Simulation summary

La5Ti5O17 (space group Pnnm, orthorhombic) by r2SCAN+U => heat of formation -3.64 eV/atom
RuNi3Cu4 (space group Cmm2, orthorhombic) by HSE06 (remark: doubtful) => heat of formation 0.08 eV/atom
Ni3Ga2Ge (space group Imma, orthorhombic) by r2SCAN => heat of formation -0.37 eV/atom
Sr3CdIrO6 (space group R-3c, rhombohedral) by r2SCAN => heat of formation -2.22 eV/atom
Sb2Te3 (space group I41md) by PET-OMat-S (machine-learned potential) => heat of formation 0.06 eV/atom [expt.: Sb2Te3 (rhombohedral, R-3m): formation enthalpy = -56.5 kJ/mol (298 K)]
Ca2AgGe2Si (space group Fmmm, orthorhombic) by r2SCAN => heat of formation -0.53 eV/atom
ZrV4Mo (space group F-43m) by PET-MAD-S 1.6 (machine-learned potential) => heat of formation 0.03 eV/atom
AcAgOS (space group P4/nmm, tetragonal) by MS2 => heat of formation -2.08 eV/atom
BaAg2SiSe4 (space group I222, orthorhombic) by PBEsol => heat of formation -0.77 eV/atom
Hf2VSi2 (space group P4/mbm, tetragonal) by r2SCAN => heat of formation -0.78 eV/atom
wurtzite GaN (space group P63mc) by r2SCANh => heat of formation -0.68 eV/atom [expt.: formation enthalpy = -37.7 kcal/mol, or -0.817 eV/atom (standard heat of formation extracted from N2 equilibrium pressure curve, equilibrium N2 pressure)]
Rh2ZnB2 (space group I4/mmm, tetragonal) by r2SCAN => heat of formation -0.36 eV/atom
CdMg2S2Se (space group Cmc2_1, orthorhombic) by PET-OMAD-S (machine-learned potential) => heat of formation -1.11 eV/atom
Ca1.5Y0.5Ru2O7 (space group Fd-3m, cubic), random-alloy phase by r2SCAN => heat of formation -2.12 eV/atom
Li2FePd3O8 (space group R-3m, rhombohedral) by r2SCAN => heat of formation -1.10 eV/atom
Mo2ReSe6 (space group Cm), sheet, 1 layer by r2SCAN+D3(BJ) => heat of formation -0.45 eV/atom